Computed values

VCoRuPt (space group Pmmm, No. 47) by r2SCAN meta-GGA (remark: metallic, and in good metals electrons carry most of the heat) => B/G ratio 1.66, speed of sound (longitudinal) 5.57 km/s, vt 3.22 km/s, Debye-averaged speed of sound 3.57 km/s, T_Debye 449 K, minimum lattice thermal conductivity 1.2 W m⁻¹ K⁻¹
PtSnO4 (space group Cmmm) by r2SCAN meta-GGA => B/G ratio 3.04, speed of sound (longitudinal) 5.99 km/s, vt 2.87 km/s, Debye-averaged speed of sound 3.22 km/s, T_Debye 425 K, minimum lattice thermal conductivity 1.3 W m⁻¹ K⁻¹
Y12Ni6Pb (space group Im-3) by r2SCAN meta-GGA (remark: metallic, and in good metals electrons carry most of the heat) => B/G ratio 2.03, speed of sound (longitudinal) 4.12 km/s, vt 2.24 km/s, Debye-averaged speed of sound 2.50 km/s, T_Debye 257 K, minimum lattice thermal conductivity 0.57 W m⁻¹ K⁻¹
Ag(AsF6)F (space group Imma) by r2SCAN meta-GGA => B/G ratio 2.03, speed of sound (longitudinal) 2.28 km/s, vt 1.24 km/s, Debye-averaged speed of sound 1.39 km/s, T_Debye 166 K, minimum lattice thermal conductivity 0.43 W m⁻¹ K⁻¹
Y₃CuGa₃Sn₂ (space group P6̄2m, No. 189) by r2SCAN meta-GGA (remark: metallic, and in good metals electrons carry most of the heat) => B/G ratio 1.91, speed of sound (longitudinal) 4.36 km/s, vt 2.42 km/s, Debye-averaged speed of sound 2.69 km/s, T_Debye 287 K, minimum lattice thermal conductivity 0.65 W m⁻¹ K⁻¹
CaZnSn₂ (space group P4/mmm, No. 123) by r2SCAN meta-GGA (remark: metallic, and in good metals electrons carry most of the heat) => B/G ratio 2.49, speed of sound (longitudinal) 3.57 km/s, vt 1.83 km/s, Debye-averaged speed of sound 2.05 km/s, T_Debye 212 K, minimum lattice thermal conductivity 0.49 W m⁻¹ K⁻¹
V₅Mn₄Co (space group P4/mmm, No. 123) by r2SCAN meta-GGA (remark: metallic, and in good metals electrons carry most of the heat) => B/G ratio 1.24, speed of sound (longitudinal) 5.68 km/s, vt 3.54 km/s, Debye-averaged speed of sound 3.91 km/s, T_Debye 496 K, minimum lattice thermal conductivity 1.3 W m⁻¹ K⁻¹
LaNi₄In₆ (space group I4̄2m, No. 121) by r2SCAN meta-GGA (remark: metallic, and in good metals electrons carry most of the heat) => B/G ratio 1.73, speed of sound (longitudinal) 4.51 km/s, vt 2.58 km/s, Debye-averaged speed of sound 2.86 km/s, T_Debye 316 K, minimum lattice thermal conductivity 0.74 W m⁻¹ K⁻¹
Al2Ge2O7 (space group C2/m) by r2SCAN meta-GGA => B/G ratio 2.49, speed of sound (longitudinal) 8.06 km/s, vt 4.12 km/s, Debye-averaged speed of sound 4.62 km/s, T_Debye 624 K, minimum lattice thermal conductivity 1.9 W m⁻¹ K⁻¹
MgMn₄Si₈O₂₂ (space group P1, No. 1) by r²SCAN+U => B/G ratio 1.78, speed of sound (longitudinal) 6.51 km/s, vt 3.69 km/s, Debye-averaged speed of sound 4.11 km/s, T_Debye 538 K, minimum lattice thermal conductivity 1.5 W m⁻¹ K⁻¹
Ag2Te4O11 (space group P-1) by r2SCAN meta-GGA => B/G ratio 2.29, speed of sound (longitudinal) 4.68 km/s, vt 2.46 km/s, Debye-averaged speed of sound 2.75 km/s, T_Debye 346 K, minimum lattice thermal conductivity 0.96 W m⁻¹ K⁻¹
Sr₂ZrIr₄Ge₃ (space group P4̄m2, No. 115) by r2SCAN meta-GGA (remark: metallic, and in good metals electrons carry most of the heat) => B/G ratio 2.29, speed of sound (longitudinal) 4.38 km/s, vt 2.30 km/s, Debye-averaged speed of sound 2.57 km/s, T_Debye 284 K, minimum lattice thermal conductivity 0.69 W m⁻¹ K⁻¹
NdNiAl (space group P6̄2m, No. 189) by r2SCAN meta-GGA (remark: metallic, and in good metals electrons carry most of the heat) => B/G ratio 2.34, speed of sound (longitudinal) 4.56 km/s, vt 2.38 km/s, Debye-averaged speed of sound 2.66 km/s, T_Debye 296 K, minimum lattice thermal conductivity 0.72 W m⁻¹ K⁻¹
Cu₃PSe₄ (copper selenophosphate) (space group I4̄2m, No. 121) by r2SCAN meta-GGA => B/G ratio 2.39, speed of sound (longitudinal) 4.54 km/s, vt 2.35 km/s, Debye-averaged speed of sound 2.63 km/s, T_Debye 287 K, minimum lattice thermal conductivity 0.69 W m⁻¹ K⁻¹
La₂Au₄ZnSn (space group P3̄m1, No. 164) by r2SCAN meta-GGA (remark: metallic, and in good metals electrons carry most of the heat) => B/G ratio 4.52, speed of sound (longitudinal) 3.17 km/s, vt 1.31 km/s, Debye-averaged speed of sound 1.48 km/s, T_Debye 155 K, minimum lattice thermal conductivity 0.40 W m⁻¹ K⁻¹
La6RuRh2Ir (space group R3) by r2SCAN meta-GGA (remark: metallic, and in good metals electrons carry most of the heat) => B/G ratio 3.04, speed of sound (longitudinal) 3.19 km/s, vt 1.53 km/s, Debye-averaged speed of sound 1.72 km/s, T_Debye 166 K, minimum lattice thermal conductivity 0.37 W m⁻¹ K⁻¹